Simulation summary

[r2SCAN+rVV10] LaSb2P [Pm, No. 6]: minimum Sb–P interatomic distance = 2.50 Å, Sb–Sb nearest-neighbor distance = 2.90 Å, minimum La–P interatomic distance = 3.08 Å
[DFT-r2SCAN] caesium iodate [Pmn21, No. 31]: mean polar LO phonon energy = 29 meV